First-principles data

With RPA@r²SCAN, we obtain for AgSbTe2 (space group Amm2) (remark: doubtful: it includes the strain energy of another functional's geometry) an energy relative to the Cmmm structure of 8.36 meV/atom.